Compound; Space group; Theory; E_onset (direct absorption, α = 1/μm) [eV]; Computed offset of the absorption onset above the band gap [eV]; E_onset (direct absorption, α = 10/μm) [eV]; Direct absorption coefficient at 589 nm [per μm]; Ideal PCE at 0.5 μm absorber thickness (direct transitions only) [%]
BaPt(BO₃)₂; R-3; r2SCAN shifted to the HSE06 gap; 4.14; 0.21; 4.31; 0.00; 0.0